According to HSE06, TaV2C (No. 194) has a unit cell volume of 100.3 Å³, a number of formula units Z of 2 and a volume per atom of 12.54 Å³.
At the HSE06 level, AuGePSe (R3m) shows a unit cell volume (hexagonal axes) of 273.4 Å³ and a number of atoms in the cell of 12.
At the MACE-MPA-0 (machine-learned potential) level, Ga2O3 (R3m) shows a conventional cell volume (hexagonal axes) of 158.7 Å³, a number of formula units Z of 3 and a volume per atom of 10.58 Å³.
According to r²SCAN, ZrGaAl2 (I4/mmm) has a unit cell volume of 139.5 Å³ and a number of atoms in the cell of 8.
At the PET-MAD-S 1.6 (machine-learned potential) level, Zr5Zn2Al (No. 139) shows a unit-cell volume (Z = 2) of 314.6 Å³.
According to GGA-PBEsol, ScCu2InO4 (No. 12) has a volume of the unit cell of 211.1 Å³ and a number of formula units Z of 2.
According to r2SCAN+U, FeV3O6 (No. 146) has a unit-cell volume (hexagonal axes, Z = 3) of 304.2 Å³ and a volume per atom of 10.14 Å³.
At the HSE06 level, Mn5PtC2 (No. 71) shows a unit cell volume (Z = 2) of 200.7 Å³ and a volume per atom of 12.54 Å³.